Simulation summary

tetragonal MgNi3Al2 [P4/mmm]
functional: DFT (r2SCAN)
product of resistivity and electron mean free path along the least favourable axis: 12.3 ×10⁻¹⁶ Ω m²

tetragonal Y5P4S [I4/m]
functional: DFT (r2SCAN)
product of resistivity and electron mean free path along the least favourable axis: 32.0 ×10⁻¹⁶ Ω m²

tetragonal ZrPd2Bi [P4/mmm]
functional: DFT (r2SCAN)
product of resistivity and electron mean free path along the least favourable axis: 28.3 ×10⁻¹⁶ Ω m²

orthorhombic CoPd2Al2 [Cmmm]
functional: DFT (r2SCAN)
product of resistivity and electron mean free path along the least favourable axis: 31.8 ×10⁻¹⁶ Ω m²

monoclinic Mo2Pt [C2/m]
functional: DFT (r2SCAN)
product of resistivity and electron mean free path along the least favourable axis: 16.4 ×10⁻¹⁶ Ω m²

orthorhombic BaSbAs [Amm2]
functional: r²SCAN+rVV10
product of resistivity and electron mean free path along the least favourable axis: 335 ×10⁻¹⁶ Ω m²

orthorhombic InTa2Te4 [Imm2]
functional: r²SCAN+rVV10
product of resistivity and electron mean free path along the least favourable axis: 349 ×10⁻¹⁶ Ω m²

orthorhombic Mg5Ga3 [Fmmm]
functional: DFT (r2SCAN)
product of resistivity and electron mean free path along the least favourable axis: 11.7 ×10⁻¹⁶ Ω m²

monoclinic Sc3Zr2N4 [C2/m]
functional: DFT (r2SCAN)
product of resistivity and electron mean free path along the least favourable axis: 29.4 ×10⁻¹⁶ Ω m²

rhombohedral ZnAuO2 [R-3m]
functional: DFT (r2SCAN)
product of resistivity and electron mean free path along the least favourable axis: 10.1 ×10⁻¹⁶ Ω m²

tetragonal Sr2MgPt4Ga3 [P-4m2]
functional: DFT (r2SCAN)
product of resistivity and electron mean free path along the least favourable axis: 25.0 ×10⁻¹⁶ Ω m²

tetragonal BaZrAs [P4/nmm]
functional: r²SCAN+rVV10
product of resistivity and electron mean free path along the least favourable axis: 53.6 ×10⁻¹⁶ Ω m²